First-principles data

Compound & Functional & Remark & Hole barrier [eV] \\
\hline
1L-BiOBr in contact with In(001) & r2SCAN+rVV10 with HSE06 band edges & this method failed a lab check: a barrier's change between two contacts, against spectra & 3.463 \\
Ge$_{0.7}$Si$_{0.3}$O$_{2}$ deposited on GaN & r2SCAN with hybrid band edges & a learned potential made the glass & 2.668 \\